crystal; symmetry; functional; result
corundum-type V2O3; R-3c; DFT-PBE; "cell volume V (hexagonal axes) 295.6 Å³; number of atoms in the cell 30"
YTiTaO6; P21/c; DFT-r2SCAN; "cell volume V 422.6 Å³; number of atoms in the cell 36"
KAuSe; Cmcm; r2SCANh; cell volume V (Z = 4) 360.1 Å³
Ti6PdSn2; P-62m; DFT-HSE06; "cell volume V 160.1 Å³; number of formula units Z 1; volume per atom 17.79 Å³"
NbOI3; C2; rev-vdW-DF2; "cell volume V 619.6 Å³; number of formula units Z 4"
Sr2FeCuAs2F2; Pccm; DFT-r2SCAN; "cell volume V 292.5 Å³; number of atoms in the cell 16; volume per atom 18.28 Å³"
tetragonal CsN3; -; DFT-r2SCAN; "cell volume V 349.4 Å³; number of formula units Z 4; volume per atom 21.84 Å³"
cubic Laves phase TaCo2; -; DFT-PBE; cell volume V (24 atoms) 303.2 Å³
Ag3AsS4; Pmn21; r2SCAN+rVV10; "cell volume V (16 atoms) 348.6 Å³; volume per atom 21.79 Å³"
Mn2BiSb; P63/mmc; DFT-r2SCAN; "cell volume V (Z = 2) 187.8 Å³; volume per atom 23.48 Å³"
Ga3Al2N5; Imm2; DFT-r2SCAN; "cell volume V 219.7 Å³; number of formula units Z 2"
Y2VO5; Pnma; DFT-HSE06; "cell volume V 420.8 Å³; number of atoms in the cell 32"
LiNbS3; R3c; DFT-PBEsol; "cell volume V (hexagonal axes, 30 atoms) 560.6 Å³; volume per atom 18.69 Å³"
K5AuP2; R-3m; DFT-r2SCAN; cell volume V (hexagonal axes, Z = 3) 720.2 Å³
Zr4IrGa; P4/mcc; DFT-PBEsol; "cell volume V 237.4 Å³; number of atoms in the cell 12"
Ga6AsP2Sb3; C2/m; r2SCAN+SOC; "cell volume V 492.0 Å³; number of atoms in the cell 24; volume per atom 20.50 Å³"
Pt8SbP2; C2/m; DFT-HSE06; "cell volume V (Z = 2) 349.8 Å³; volume per atom 15.90 Å³"
CaIrPtSi2; I-4m2; DFT-r2SCAN; "cell volume V (Z = 2) 167.7 Å³; volume per atom 16.77 Å³"
MgCoSi; P4/nmm; DFT-r2SCAN; "cell volume V 86.70 Å³; number of formula units Z 2"
Sr3GaN3; P63/m; DFT-PBE; "cell volume V 273.2 Å³; number of formula units Z 2"
Mg4Ni2U2O11; I4/mmm; r2SCAN+U; "cell volume V (38 atoms) 473.9 Å³; volume per atom 12.47 Å³"
cadmium thiogallate (CdGa2S4); -; r2SCAN+rVV10; "cell volume V 313.2 Å³; number of atoms in the cell 14"
In4AlP3Sb2; Imm2; SevenNet-0 (machine-learned potential); cell volume V (20 atoms) 576.0 Å³
Hf2Pt2AlSb; I-42d; DFT-r2SCAN; cell volume V (24 atoms) 489.8 Å³
UPt2; Cmcm; DFT-r2SCAN; "cell volume V 236.0 Å³; number of atoms in the cell 12"
Ge3Si; P-4m2; DFT-PBEsol; "cell volume V 87.94 Å³; number of formula units Z 1"
HfNbCN; P3m1; DFT-PBEsol; cell volume V (4 atoms) 44.93 Å³
BaSr2Pb2Nb4O15; P3m1; DFT-PBEsol; cell volume V (24 atoms) 323.5 Å³
alpha-Ti3Au; -; DFT-r2SCAN; "cell volume V 66.77 Å³; number of formula units Z 1"
Ti3MoAl2; P-3m1; DFT (LDA); "cell volume V 91.15 Å³; number of atoms in the cell 6; volume per atom 15.19 Å³"
Lu4SnC2P; P-6m2; PET-OMat-S (machine-learned potential); "cell volume V 157.0 Å³; number of atoms in the cell 8"
NaO; P63/mmc; SevenNet-l3i5 (machine-learned potential); "cell volume V (8 atoms) 103.5 Å³; volume per atom 12.94 Å³"